DFT results

## MgLaPt2P2 in P-3m1
vdW-DF-C09 results
unit cell volume: 110.8 Å³
number of formula units Z: 1
volume per atom: 18.47 Å³